Formula & Symmetry & Method & Result \\
\hline
orthorhombic TlBF4 (thallium(I) tetrafluoroborate) & No. 62 & r2SCAN & mean phonon frequency ⟨ω⟩ for Tl atoms 44 cm^-1; mean phonon frequency ⟨ω⟩ for B atoms 894 cm^-1; mean phonon frequency ⟨ω⟩ for F atoms 329 cm^-1 \\
Ag2BeSiS4 & I-4 & r2SCAN & mean phonon frequency ⟨ω⟩ for Ag atoms 71 cm^-1; mean phonon frequency ⟨ω⟩ for Be atoms 459 cm^-1; mean phonon frequency ⟨ω⟩ for Si atoms 384 cm^-1; mean phonon frequency ⟨ω⟩ for S atoms 270 cm^-1 \\
orthorhombic Na2PtO2 & No. 71 & r2SCAN & mean phonon frequency ⟨ω⟩ for Na atoms 208 cm^-1; mean phonon frequency ⟨ω⟩ for Pt atoms 144 cm^-1; mean phonon frequency ⟨ω⟩ for O atoms 446 cm^-1 \\
tetragonal Sr2Ca2P2O & No. 139 & r2SCAN & mean phonon frequency ⟨ω⟩ for Sr atoms 106 cm^-1; mean phonon frequency ⟨ω⟩ for Ca atoms 205 cm^-1; mean phonon frequency ⟨ω⟩ for P atoms 200 cm^-1; mean phonon frequency ⟨ω⟩ for O atoms 355 cm^-1 \\
NZP-type BaZr4(PO4)6 & - & r2SCAN & mean phonon frequency ⟨ω⟩ for Ba atoms 77 cm^-1; mean phonon frequency ⟨ω⟩ for Zr atoms 233 cm^-1; mean phonon frequency ⟨ω⟩ for P atoms 654 cm^-1; mean phonon frequency ⟨ω⟩ for O atoms 499 cm^-1 \\
cubic Y4IrIn & No. 216 & r2SCAN & mean phonon frequency ⟨ω⟩ for Y atoms 124 cm^-1; mean phonon frequency ⟨ω⟩ for Ir atoms 88 cm^-1; mean phonon frequency ⟨ω⟩ for In atoms 97 cm^-1 \\
hexagonal BCl3 (trichloroborane) & No. 176 & r2SCAN+rVV10 & mean phonon frequency ⟨ω⟩ for B atoms 683 cm^-1; mean phonon frequency ⟨ω⟩ for Cl atoms 182 cm^-1 \\
monoclinic Ca2PtAlO6 & No. 14 & r2SCAN & mean phonon frequency ⟨ω⟩ for Ca atoms 216 cm^-1; mean phonon frequency ⟨ω⟩ for Pt atoms 207 cm^-1; mean phonon frequency ⟨ω⟩ for Al atoms 364 cm^-1; mean phonon frequency ⟨ω⟩ for O atoms 438 cm^-1 \\
CsIOF4 & Pnma & r2SCAN & mean phonon frequency ⟨ω⟩ for Cs atoms 55 cm^-1; mean phonon frequency ⟨ω⟩ for I atoms 200 cm^-1; mean phonon frequency ⟨ω⟩ for O atoms 447 cm^-1; mean phonon frequency ⟨ω⟩ for F atoms 242 cm^-1 \\
Sc2Fe3Si & P63/mmc & r2SCAN & mean phonon frequency ⟨ω⟩ for Sc atoms 210 cm^-1; mean phonon frequency ⟨ω⟩ for Fe atoms 214 cm^-1; mean phonon frequency ⟨ω⟩ for Si atoms 283 cm^-1 \\
MgZnHfO4 & Imma & r2SCAN & mean phonon frequency ⟨ω⟩ for Mg atoms 333 cm^-1; mean phonon frequency ⟨ω⟩ for Zn atoms 174 cm^-1; mean phonon frequency ⟨ω⟩ for Hf atoms 159 cm^-1; mean phonon frequency ⟨ω⟩ for O atoms 451 cm^-1 \\
rhombohedral In6AsO12 & No. 148 & r2SCAN & mean phonon frequency ⟨ω⟩ for In atoms 152 cm^-1; mean phonon frequency ⟨ω⟩ for As atoms 238 cm^-1; mean phonon frequency ⟨ω⟩ for O atoms 421 cm^-1 \\
inverse weberite MnGaF5·2H2O & - & r2SCAN+U & mean phonon frequency ⟨ω⟩ for Mn atoms 191 cm^-1; mean phonon frequency ⟨ω⟩ for Ga atoms 259 cm^-1; mean phonon frequency ⟨ω⟩ for O atoms 384 cm^-1; mean phonon frequency ⟨ω⟩ for H atoms 1675 cm^-1; mean phonon frequency ⟨ω⟩ for F atoms 295 cm^-1 \\
La2Pd2O7 & Fd-3m & r2SCAN & mean phonon frequency ⟨ω⟩ for La atoms 137 cm^-1; mean phonon frequency ⟨ω⟩ for Pd atoms 240 cm^-1; mean phonon frequency ⟨ω⟩ for O atoms 416 cm^-1 \\
rhombohedral CuAlSe2 (copper aluminium diselenide) & No. 160 & r2SCAN & mean phonon frequency ⟨ω⟩ for Cu atoms 119 cm^-1; mean phonon frequency ⟨ω⟩ for Al atoms 281 cm^-1; mean phonon frequency ⟨ω⟩ for Se atoms 155 cm^-1 \\
rhombohedral SrHf4(AsO4)6 & No. 148 & r2SCAN & mean phonon frequency ⟨ω⟩ for Sr atoms 101 cm^-1; mean phonon frequency ⟨ω⟩ for Hf atoms 160 cm^-1; mean phonon frequency ⟨ω⟩ for As atoms 346 cm^-1; mean phonon frequency ⟨ω⟩ for O atoms 462 cm^-1 \\
tetragonal Ba4CaF10 & No. 87 & r2SCAN & mean phonon frequency ⟨ω⟩ for Ba atoms 111 cm^-1; mean phonon frequency ⟨ω⟩ for Ca atoms 186 cm^-1; mean phonon frequency ⟨ω⟩ for F atoms 225 cm^-1 \\
monoclinic YMnTe3 & No. 11 & r2SCAN+rVV10 & mean phonon frequency ⟨ω⟩ for Y atoms 119 cm^-1; mean phonon frequency ⟨ω⟩ for Mn atoms 145 cm^-1; mean phonon frequency ⟨ω⟩ for Te atoms 94 cm^-1 \\
rhombohedral Mn2(SO4)3 (manganese(III) sulphate) & No. 148 & r2SCAN+U & mean phonon frequency ⟨ω⟩ for Mn atoms 258 cm^-1; mean phonon frequency ⟨ω⟩ for S atoms 669 cm^-1; mean phonon frequency ⟨ω⟩ for O atoms 510 cm^-1 \\
tetragonal SmOCl (samarium oxide chloride) & No. 129 & r2SCAN & mean phonon frequency ⟨ω⟩ for Sm atoms 137 cm^-1; mean phonon frequency ⟨ω⟩ for O atoms 432 cm^-1; mean phonon frequency ⟨ω⟩ for Cl atoms 164 cm^-1 \\
monoclinic C5H6LiN3O3 & No. 14 & r2SCAN+rVV10 & mean phonon frequency ⟨ω⟩ for Li atoms 387 cm^-1; mean phonon frequency ⟨ω⟩ for C atoms 907 cm^-1; mean phonon frequency ⟨ω⟩ for O atoms 455 cm^-1; mean phonon frequency ⟨ω⟩ for N atoms 695 cm^-1; mean phonon frequency ⟨ω⟩ for H atoms 1689 cm^-1 \\
CoAsO4 & I41md & r2SCAN+U & mean phonon frequency ⟨ω⟩ for Co atoms 361 cm^-1; mean phonon frequency ⟨ω⟩ for As atoms 305 cm^-1; mean phonon frequency ⟨ω⟩ for O atoms 544 cm^-1 \\
CdGaSbS & R3m & r2SCAN+rVV10 & mean phonon frequency ⟨ω⟩ for Cd atoms 94 cm^-1; mean phonon frequency ⟨ω⟩ for Ga atoms 175 cm^-1; mean phonon frequency ⟨ω⟩ for Sb atoms 132 cm^-1; mean phonon frequency ⟨ω⟩ for S atoms 240 cm^-1 \\
monoclinic TiWO4 & No. 10 & r2SCAN+U & mean phonon frequency ⟨ω⟩ for Ti atoms 272 cm^-1; mean phonon frequency ⟨ω⟩ for W atoms 168 cm^-1; mean phonon frequency ⟨ω⟩ for O atoms 443 cm^-1 \\
tetragonal AgMg2GaSe4 & No. 121 & r2SCAN+rVV10 & mean phonon frequency ⟨ω⟩ for Ag atoms 73 cm^-1; mean phonon frequency ⟨ω⟩ for Mg atoms 250 cm^-1; mean phonon frequency ⟨ω⟩ for Ga atoms 179 cm^-1; mean phonon frequency ⟨ω⟩ for Se atoms 146 cm^-1 \\
rhombohedral Mn(H2PO2)2 & No. 148 & r2SCAN & mean phonon frequency ⟨ω⟩ for Mn atoms 183 cm^-1; mean phonon frequency ⟨ω⟩ for H atoms 1382 cm^-1; mean phonon frequency ⟨ω⟩ for P atoms 484 cm^-1; mean phonon frequency ⟨ω⟩ for O atoms 446 cm^-1 \\
Al4SiC4 & P63mc & r2SCAN & mean phonon frequency ⟨ω⟩ for Al atoms 376 cm^-1; mean phonon frequency ⟨ω⟩ for Si atoms 413 cm^-1; mean phonon frequency ⟨ω⟩ for C atoms 645 cm^-1 \\
double perovskite Dy2NiMnO6 & - & r2SCAN+U & mean phonon frequency ⟨ω⟩ for Dy atoms 135 cm^-1; mean phonon frequency ⟨ω⟩ for Ni atoms 241 cm^-1; mean phonon frequency ⟨ω⟩ for Mn atoms 354 cm^-1; mean phonon frequency ⟨ω⟩ for O atoms 442 cm^-1 \\
trigonal Hf2NbC3 & No. 164 & r2SCAN & mean phonon frequency ⟨ω⟩ for Hf atoms 159 cm^-1; mean phonon frequency ⟨ω⟩ for Nb atoms 194 cm^-1; mean phonon frequency ⟨ω⟩ for C atoms 568 cm^-1 \\
monoclinic CaLa2F8 & No. 12 & r2SCAN & mean phonon frequency ⟨ω⟩ for Ca atoms 204 cm^-1; mean phonon frequency ⟨ω⟩ for La atoms 141 cm^-1; mean phonon frequency ⟨ω⟩ for F atoms 263 cm^-1 \\
Ca2PdNbO6 & P21/m & r2SCAN & mean phonon frequency ⟨ω⟩ for Ca atoms 209 cm^-1; mean phonon frequency ⟨ω⟩ for Pd atoms 207 cm^-1; mean phonon frequency ⟨ω⟩ for Nb atoms 246 cm^-1; mean phonon frequency ⟨ω⟩ for O atoms 405 cm^-1 \\
monoclinic Ag2RuF8 & No. 12 & r2SCAN & mean phonon frequency ⟨ω⟩ for Ag atoms 108 cm^-1; mean phonon frequency ⟨ω⟩ for Ru atoms 281 cm^-1; mean phonon frequency ⟨ω⟩ for F atoms 279 cm^-1 \\